Computed values

Crystal  Symmetry  Theory  Frequency of the highest polar LO mode [cm-1]
Sr2Al2O5  Ima2  r2SCAN  899